Computed values

formula & space group & case & method & remark & result \\
\hline
ZnCo2Lu3 & P4/mmm & on the lattice of Y3Co2Zn & r2SCAN & - & bulk modulus B_0 53 GPa \\
a-Si0.5K0.3Ge0.2Ox & - & - & r2SCAN+rVV10 & a learned potential made the glass; the cells have voids; this method failed its lab check; its conductivities tend to be low & harmonic Allen-Feldman heat conductivity at 300 K 0.560 W/mK; thermal diffusivity at 300 K 0.324 mm²/s \\
RuScFeO5 & I4/mmm & - & r2SCAN+U & - & volume 12.6 Å³/atom \\
BaSi & Cmcm & - & r2SCAN & - & abs. cross section per particle volume (small sphere in water, 400–700 nm) 12 μm²/μm³; abs. cross section per particle volume (small sphere in water, 700–1350 nm) 4.8 μm²/μm³ \\
HgLiCsS2 & Cmme & - & r2SCAN+rVV10 shifted to the HSE06 gap & - & a-axis refractive index at 589 nm 2.13; n_b(589 nm) 2.22; n_c(589 nm) 2.34 \\
Zn2Hg2S3Te & R3m & - & Stillinger-Weber (force field) & - & bulk modulus B_0 87 GPa \\
a-Cu–Si–P (58 at.% Cu, 28 at.% Si and 14 at.% P) & - & - & r2SCAN & a learned potential made the glass; not converged & thermopower at 300 K 0.9 μV/K \\
Al3Zr12Sb & Pmmm & - & r2SCAN & - & net spin moment with SOC 2.56 μB per formula unit \\
TiCuPSe5 & P-1 & copper antisite on the titanium site (Cu(Ti)), site 2i at 0.23 0.5 0.5 & r2SCAN+rVV10 with HSE06 band edges & further charges may be stable & trap level E_t − E_v (-/0) 0.04 eV; trap depth E_c − E_t (-/0) 0.89 eV; trap level E_t − E_v (2-/-) 0.72 eV; trap depth E_c − E_t (2-/-) 0.21 eV \\
Co4Rh3Ni & P4mm & -1.5% uniaxial strain along [110] & r2SCAN & - & magnetization M 1.29 μB per atom \\
SO2ClF & Pca21 & - & r2SCAN+rVV10 & - & splitting of the top two valence bands 0.00 eV \\
HgBa2Te2 & P4/nmm & - & r2SCAN+rVV10 & - & volume 39.4 Å³/atom \\